K6Si2O7 (P21/c), Si vacancy, in the growth that favours it most by r²SCAN with HSE06 band edges → energy of formation for net charge +2 with the electron chemical potential at the VBM 1.49 eV, energy of formation for net charge +1 with the electron chemical potential at the VBM 1.53 eV, energy of formation for net charge 0 with the electron chemical potential at the VBM 2.97 eV, energy of formation for net charge -1 with the electron chemical potential at the VBM 5.98 eV, energy of formation for net charge -2 with the electron chemical potential at the VBM 9.37 eV, energy of formation for net charge -3 with the electron chemical potential at the VBM 13.68 eV
K$_3$(SeO$_4$)F (I4/mcm), $\mathrm{V_{O}}$, under the most favorable growth conditions for the defect by r²SCAN with HSE06 band edges (remark: further charges may be stable) → energy of formation for net charge +1 with the electron chemical potential at the VBM -1.08 eV, energy of formation for net charge 0 with the electron chemical potential at the VBM 0.25 eV
ordered CuAlTe$_{1.5}$S$_{0.5}$ (C2), $\mathrm{Mg_{Cu}}$, under the most favorable growth conditions for the defect by r²SCAN+rVV10 with HSE06 band edges → energy of formation for net charge +1 with the electron chemical potential at the VBM 0.17 eV, energy of formation for net charge -1 with the electron chemical potential at the VBM 3.96 eV, energy of formation for net charge -2 with the electron chemical potential at the VBM 6.57 eV
ordered CuAlTe$_{0.5}$Se$_{1.5}$ (C2), $\mathrm{Si_{Al}}$, under the most favorable growth conditions for the defect by r²SCAN with HSE06 band edges → energy of formation for net charge +1 with the electron chemical potential at the VBM 0.06 eV, energy of formation for net charge 0 with the electron chemical potential at the VBM 1.63 eV, energy of formation for net charge -1 with the electron chemical potential at the VBM 3.28 eV
pyrite-type PtP$_2$ (Pa-3), $\mathrm{Ge_{P}}$, under the most favorable growth conditions for the defect by r²SCAN with HSE06 band edges → energy of formation for net charge 0 with the electron chemical potential at the VBM 0.97 eV, energy of formation for net charge -1 with the electron chemical potential at the VBM 0.98 eV
K$_4$(H$_2$P$_2$O$_7$)$_2$·H$_2$O (C2/c), $\mathrm{H_{i}}$, under the most favorable growth conditions for the defect by r²SCAN with HSE06 band edges → energy of formation for net charge +1 with the electron chemical potential at the VBM -2.31 eV, energy of formation for net charge -1 with the electron chemical potential at the VBM 5.99 eV
SrCaNF (R3m), La on Sr's site, in the growth that favours it most by r²SCAN with HSE06 band edges (remark: further charges may be stable) → energy of formation for net charge +1 with the electron chemical potential at the VBM -1.75 eV, energy of formation for net charge -1 with the electron chemical potential at the VBM 3.63 eV
wolframite-type InVO$_4$, $\mathrm{O_{i}}$, under the most favorable growth conditions for the defect by r²SCAN with HSE06 band edges → energy of formation for net charge +1 with the electron chemical potential at the VBM 2.11 eV, energy of formation for net charge 0 with the electron chemical potential at the VBM 3.22 eV, energy of formation for net charge -1 with the electron chemical potential at the VBM 6.05 eV, energy of formation for net charge -2 with the electron chemical potential at the VBM 7.87 eV
HfZrO4 (P-4m2), N on O's site, site 2g at 0 0.5 0.7, in the growth that favours it most by r²SCAN with HSE06 band edges (remark: further charges may be stable) → energy of formation for net charge +3 with the electron chemical potential at the VBM -4.21 eV, energy of formation for net charge +2 with the electron chemical potential at the VBM -2.31 eV, energy of formation for net charge 0 with the electron chemical potential at the VBM 2.49 eV, energy of formation for net charge -1 with the electron chemical potential at the VBM 4.10 eV
Y$_2$TeSe$_2$ (Immm), $\mathrm{H_{i}}$, under the most favorable growth conditions for the defect by r²SCAN+rVV10 with HSE06 band edges → energy of formation for net charge +1 with the electron chemical potential at the VBM 0.28 eV, energy of formation for net charge 0 with the electron chemical potential at the VBM 2.25 eV, energy of formation for net charge -1 with the electron chemical potential at the VBM 3.08 eV
Ra2B5O9I (Pnn2), O on I's site, site 2a at 0 0 0.64, in the growth that favours it most by r²SCAN with HSE06 band edges → energy of formation for net charge 0 with the electron chemical potential at the VBM 2.03 eV, energy of formation for net charge -1 with the electron chemical potential at the VBM 3.43 eV
SrGaAlS$_4$ (P4/nbm), $\mathrm{Al_{Ga}}$, under the most favorable growth conditions for the defect by r²SCAN with HSE06 band edges → energy of formation for net charge +1 with the electron chemical potential at the VBM -0.13 eV, energy of formation for net charge 0 with the electron chemical potential at the VBM -0.06 eV